Simulation summary

- Sr4RhNbO8 (space group Cmmm): r2SCAN avg. Bader charge (Sr) 1.60 e, avg. Bader charge (Rh) 1.40 e, avg. Bader charge (Nb) 2.77 e, avg. Bader charge (O) -1.32 e
- Cl6CsRb2Ru (space group R-3m): r2SCAN+rVV10 avg. Bader charge (Cs) 0.88 e, avg. Bader charge (Rb) 0.87 e, avg. Bader charge (Ru) 1.22 e, avg. Bader charge (Cl) -0.64 e
- Sn2TiV5 (space group P-4m2): r2SCAN avg. Bader charge (Ti) 0.95 e, avg. Bader charge (V) 0.35 e, avg. Bader charge (Sn) -1.35 e
- Cs2F5Ni (space group P4/mmm): r2SCAN+U avg. Bader charge (Cs) 0.93 e, avg. Bader charge (Ni) 1.72 e, avg. Bader charge (F) -0.72 e
- PaScTe4 (space group P2/m): r2SCAN+rVV10 avg. Bader charge (Sc) 1.68 e, avg. Bader charge (Pa) 1.88 e, avg. Bader charge (Te) -0.89 e
- Ca2PdSn8 (space group P4/mmm): r2SCAN avg. Bader charge (Ca) 1.34 e, avg. Bader charge (Pd) -0.71 e, avg. Bader charge (Sn) -0.25 e
- AsPd2SiSr (space group I4mm): r2SCAN avg. Bader charge (Sr) 1.40 e, avg. Bader charge (Pd) -0.53 e, avg. Bader charge (Si) 0.39 e, avg. Bader charge (As) -0.75 e
- double perovskite barium neodymium niobate: r2SCAN avg. Bader charge (Ba) 1.58 e, avg. Bader charge (Nd) 2.17 e, avg. Bader charge (Nb) 2.87 e, avg. Bader charge (O) -1.37 e
- FeNiPd14 (space group Amm2): r2SCAN avg. Bader charge (Fe) 0.85 e, avg. Bader charge (Ni) 0.34 e, avg. Bader charge (Pd) -0.08 e
- CrGeMoO6 (space group P42nm): r2SCAN+U avg. Bader charge (Cr) 1.94 e, avg. Bader charge (Ge) 2.56 e, avg. Bader charge (Mo) 2.70 e, avg. Bader charge (O) -1.20 e
- Cl7Mo3Se (space group P3m1): r2SCAN+U+rVV10 avg. Bader charge (Mo) 1.61 e, avg. Bader charge (Se) -0.63 e, avg. Bader charge (Cl) -0.60 e
- Yb (ytterbium) (space group Fm-3m): r2SCAN avg. Bader charge (Yb) 0.00 e